Compound	Symmetry	Functional	Bulk modulus [GPa]
Nb-Ni-Ru compound NbNi$_{4}$Ru	F$\bar{4}$3m	r2SCAN meta-GGA	244
C$_{8}$H$_{16}$N$_{2}$O$_{12}$Se$_{2}$V$_{2}$	P$\bar{1}$	r2SCAN+rVV10	26